Calculations on NiMnSe2 (P-4m2) with r²SCAN+rVV10 yield an energy above the convex hull of 146 meV per atom, a cohesion energy of 3.94 eV atom⁻¹, an electronic density of states at the Fermi level N(EF) of 0.55 per eV per atom, a bare linear specific-heat coefficient γb of 5.24 mJ/(mol K²) and a theoretical density of 5.42 g/cm^3.
With r²SCAN, we obtain for Mn2PdAu5 (No. 55) an energy above the convex hull of 25 meV per atom, a cohesion energy of 3.72 eV atom⁻¹, an electronic density of states at the Fermi level N(EF) of 0.42 per eV per atom, a bare linear specific-heat coefficient γb of 7.84 mJ/(mol K²), a theoretical density of 14.99 g/cm^3 and a formation enthalpy with spin-orbit coupling of -0.279 eV atom⁻¹.
With r²SCAN+rVV10, we obtain for La2AuAs (Cmcm) an energy above the convex hull of 44 meV per atom, a cohesion energy of 5.14 eV atom⁻¹, an electronic density of states at the Fermi level N(EF) of 0.59 per eV per atom, a bare linear specific-heat coefficient γb of 5.56 mJ/(mol K²), a theoretical density of 7.99 g/cm^3 and a formation enthalpy with spin-orbit coupling of -1.323 eV atom⁻¹.
With r²SCAN, we obtain for Nb2Ni5Te6 (No. 2) an energy above the convex hull of 28 meV per atom, a cohesion energy of 4.19 eV atom⁻¹, an electronic density of states at the Fermi level N(EF) of 0.46 per eV per atom, a bare linear specific-heat coefficient γb of 14.0 mJ/(mol K²), a theoretical density of 7.15 g/cm^3 and a formation enthalpy with spin-orbit coupling of -0.361 eV atom⁻¹.
With r²SCAN, we obtain for FeCo5Ga2 (No. 139) an energy above the convex hull of 40 meV per atom, a cohesion energy of 4.38 eV atom⁻¹, an electronic density of states at the Fermi level N(EF) of 0.37 per eV per atom, a bare linear specific-heat coefficient γb of 7.04 mJ/(mol K²) and a theoretical density of 8.78 g/cm^3.
With r²SCAN, we obtain for Y2RhIrB2N2 (No. 115) an energy above the convex hull of 0.0 meV per atom, a cohesion energy of 6.64 eV atom⁻¹, an electronic density of states at the Fermi level N(EF) of 0.17 per eV per atom, a bare linear specific-heat coefficient γb of 3.28 mJ/(mol K²), a theoretical density of 8.48 g/cm^3 and a formation enthalpy with spin-orbit coupling of -1.297 eV atom⁻¹.
Calculations on PdGe4 (No. 68) with r²SCAN yield an energy above the convex hull of 242 meV per atom, a cohesion energy of 3.85 eV atom⁻¹, an electronic density of states at the Fermi level N(EF) of 0.28 per eV per atom, a bare linear specific-heat coefficient γb of 3.30 mJ/(mol K²) and a theoretical density of 7.38 g/cm^3.
Calculations on Zr2Co3 (No. 64) with r²SCAN yield an energy above the convex hull of 84 meV per atom, a cohesion energy of 5.30 eV atom⁻¹, an electronic density of states at the Fermi level N(EF) of 0.72 per eV per atom, a bare linear specific-heat coefficient γb of 8.45 mJ/(mol K²) and a theoretical density of 7.78 g/cm^3.
With r²SCAN+rVV10, we obtain for Ba3Cu4Sb4 (No. 12) an energy above the convex hull of 26 meV per atom, a cohesion energy of 3.81 eV atom⁻¹, an electronic density of states at the Fermi level N(EF) of 0.16 per eV per atom, a bare linear specific-heat coefficient γb of 4.3 mJ/(mol K²), a theoretical density of 6.62 g/cm^3 and a formation enthalpy with spin-orbit coupling of -0.684 eV atom⁻¹.
Calculations on Mg2RhAg2 (Cmmm) with r²SCAN yield an energy above the convex hull of 74 meV per atom, a cohesion energy of 3.16 eV atom⁻¹, an electronic density of states at the Fermi level N(EF) of 0.26 per eV per atom, a bare linear specific-heat coefficient γb of 3.05 mJ/(mol K²) and a theoretical density of 7.11 g/cm^3.
With r²SCAN, we obtain for Y4ZnSe3 (I4/mmm) an energy above the convex hull of 13 meV per atom, a cohesion energy of 4.83 eV atom⁻¹, an electronic density of states at the Fermi level N(EF) of 0.34 per eV per atom, a bare linear specific-heat coefficient γb of 6.48 mJ/(mol K²) and a theoretical density of 5.63 g/cm^3.
When LaPt2 (Fd-3m) is measured, the Sommerfeld coefficient is 1.17 mJ/(mol K²) (low-temperature heat capacity). With r²SCAN, we obtain for cubic Laves phase LaPt2 an energy above the convex hull of 10 meV per atom, a cohesion energy of 6.25 eV atom⁻¹, an electronic density of states at the Fermi level N(EF) of 0.30 per eV per atom, a bare linear specific-heat coefficient γb of 2.13 mJ/(mol K²), a theoretical density of 14.68 g/cm^3 and a formation enthalpy with spin-orbit coupling of -1.136 eV atom⁻¹.
With r²SCAN, we obtain for La3Ni2Sn7 (No. 65) an energy above the convex hull of 54 meV per atom, a cohesion energy of 4.27 eV atom⁻¹, an electronic density of states at the Fermi level N(EF) of 0.36 per eV per atom, a bare linear specific-heat coefficient γb of 10.3 mJ/(mol K²), a theoretical density of 7.57 g/cm^3 and a formation enthalpy with spin-orbit coupling of -0.611 eV atom⁻¹.
Calculations on TaW3 (No. 123) with r²SCAN yield an energy above the convex hull of 8 meV per atom, a cohesion energy of 8.05 eV atom⁻¹, an electronic density of states at the Fermi level N(EF) of 0.33 per eV per atom, a bare linear specific-heat coefficient γb of 3.08 mJ/(mol K²), a theoretical density of 18.64 g/cm^3 and a formation enthalpy with spin-orbit coupling of -0.089 eV atom⁻¹.
With r²SCAN, we obtain for MgZn2-type Mo2Ni3Si an energy above the convex hull of 7 meV per atom, a cohesion energy of 5.33 eV atom⁻¹, an electronic density of states at the Fermi level N(EF) of 0.72 per eV per atom, a bare linear specific-heat coefficient γb of 10.20 mJ/(mol K²) and a theoretical density of 9.11 g/cm^3.
With r²SCAN, we obtain for Hf6PdSb2 (No. 189) an energy above the convex hull of 0.0 meV per atom, a cohesion energy of 5.82 eV atom⁻¹, an electronic density of states at the Fermi level N(EF) of 0.51 per eV per atom, a bare linear specific-heat coefficient γb of 10.89 mJ/(mol K²), a theoretical density of 12.42 g/cm^3 and a formation enthalpy with spin-orbit coupling of -0.559 eV atom⁻¹.
With r²SCAN, we obtain for ZrFeNi4 (No. 216) an energy above the convex hull of 65 meV per atom, a cohesion energy of 5.09 eV atom⁻¹, an electronic density of states at the Fermi level N(EF) of 0.47 per eV per atom, a bare linear specific-heat coefficient γb of 6.66 mJ/(mol K²) and a theoretical density of 8.42 g/cm^3.
With r²SCAN, we obtain for La2Ag5Ga3 (No. 72) an energy above the convex hull of 84 meV per atom, a cohesion energy of 3.42 eV atom⁻¹, an electronic density of states at the Fermi level N(EF) of 0.61 per eV per atom, a bare linear specific-heat coefficient γb of 14.5 mJ/(mol K²) and a theoretical density of 7.92 g/cm^3.
With r²SCAN, we obtain for Y5ScSe6 (No. 12) an energy above the convex hull of 13 meV per atom, a cohesion energy of 5.28 eV atom⁻¹, an electronic density of states at the Fermi level N(EF) of 0.52 per eV per atom, a bare linear specific-heat coefficient γb of 14.8 mJ/(mol K²) and a theoretical density of 5.72 g/cm^3.
Calculations on Y2Ni4Ge3P (No. 99) with r²SCAN yield an energy above the convex hull of 4 meV per atom, a cohesion energy of 5.00 eV atom⁻¹, an electronic density of states at the Fermi level N(EF) of 0.53 per eV per atom, a bare linear specific-heat coefficient γb of 12.5 mJ/(mol K²) and a theoretical density of 7.14 g/cm^3.
Calculations on YZrGa4 (No. 119) with r²SCAN yield an energy above the convex hull of 70 meV per atom, a cohesion energy of 4.17 eV atom⁻¹, an electronic density of states at the Fermi level N(EF) of 0.24 per eV per atom, a bare linear specific-heat coefficient γb of 3.42 mJ/(mol K²) and a theoretical density of 6.57 g/cm^3.
Experiment gives UMn4Al8 (I4/mmm) a density of 5.6 g/cm³ (ThMn12 type, X-ray density). With r²SCAN, we obtain for UMn4Al8 (No. 139) an energy above the convex hull of 0.0 meV per atom, a cohesion energy of 3.93 eV atom⁻¹, an electronic density of states at the Fermi level N(EF) of 0.44 per eV per atom, a bare linear specific-heat coefficient γb of 13.4 mJ/(mol K²), a theoretical density of 5.52 g/cm^3 and a formation enthalpy with spin-orbit coupling of -0.308 eV atom⁻¹.
Calculations on Ta2CuZn (No. 99) with r²SCAN yield an energy above the convex hull of 65 meV per atom, a cohesion energy of 5.33 eV atom⁻¹, an electronic density of states at the Fermi level N(EF) of 0.61 per eV per atom, a bare linear specific-heat coefficient γb of 5.80 mJ/(mol K²), a theoretical density of 13.3 g/cm^3 and a formation enthalpy with spin-orbit coupling of -0.013 eV atom⁻¹.
Calculations on Ag2FeTeO6 (No. 14) with r²SCAN+U yield an energy above the convex hull of 77 meV per atom, an electronic density of states at the Fermi level N(EF) of 0.15 per eV per atom, a bare linear specific-heat coefficient γb of 3.5 mJ/(mol K²), a theoretical density of 7.19 g/cm^3 and a formation enthalpy with spin-orbit coupling of -0.908 eV atom⁻¹.